First-principles data

Crystal & Symmetry & Theory & Result \\
\hline
Pb4PtTi3O12 & I4mm & r2SCAN & cell volume 509.2 Å³; number of formula units Z 2; volume per atom 12.73 Å³ \\
Gd2MgMnO6 & R-3 & r2SCAN+U & cell volume V (hexagonal axes) 330.9 Å³; number of atoms in the cell 30 \\
C16H4F6P2Se2 & P-1 & r2SCAN+D3(BJ) & unit-cell volume 380.2 Å³; number of atoms in the cell 30 \\
TlSbS2 & C2/c & HSE06 & unit cell volume 481.8 Å³; number of atoms in the cell 16 \\
HfZrPdS6 & P1 & PET-MAD-S 1.6 (machine-learned potential) & unit cell volume 198.9 Å³; number of formula units Z 1; volume per atom 22.10 Å³ \\
LuCuSb2 & P4/nmm & HSE06 & unit cell volume (Z = 2) 176.7 Å³ \\
Zr2WPtSi4 & Pm & PET-OMat-S (machine-learned potential) & volume of the conventional unit cell (Z = 1) 132.5 Å³; volume per atom 16.56 Å³ \\
palmierite-type Ba3Nb2O8 & - & HSE06 & volume of the conventional unit cell (hexagonal axes) 681.2 Å³; number of atoms in the cell 39 \\